| crystal | symmetry | case | functional | calculated band gap [eV] | experiment |
|---|---|---|---|---|---|
| NaHg2O2I | P6222 | - | HSE06 | 2.56 | - |
| Zr2CuAs4 | P-4m2 | - | r2SCAN | 0.00 | - |
| Cu2MgInS4 | I-42m | - | HSE06 | 0.00 | - |
| BaP2O4H4 | Ccce | uniaxially strained by -1% along [001] | DD-r2SCANH | 8.36 | - |
| V8Cr4CoNi3 | Cmmm | - | r2SCAN | 0.00 | - |
| Ta2Al | Cmcm | - | HSE06 | 0.00 | Ta2Al (P42/mnm): band gap = 0 eV (metallic, no gap) |
| ZrNbSi2 | Pmc2_1 | - | r2SCAN | 0.00 | - |
| AgTeS2O8 | C2/m | - | r2SCAN+rVV10 | 1.12 | - |